DFT results

At the r2SCAN level, In2Ga4O9 in P-3c1 shows a volumetric mass density of 6.77 g/cm³ and a cohesive energy (E_coh) of 4.71 eV/atom.

Experimentally, unstrained SiC (3C, F-43m) has a smallest direct gap of 6.0 eV (298 K). According to PBEsol, 2H-silicon carbide in P63mc, No. 186 ((0001) in-plane biaxial strain of -0.8%) has a theoretical lowest direct bandgap of 3.951 eV.

At the MS2 level, the (100) Au3Bi surface in Pmmn, No. 59 (t_film = 9.3 Å) shows a N(E) within ~0.2 eV of EF of 0.374 states/eV per atom.

According to r2SCAN, CaLaSnH in P4/nmm, No. 129 has a mean atomic volume of 25 Å^3/atom.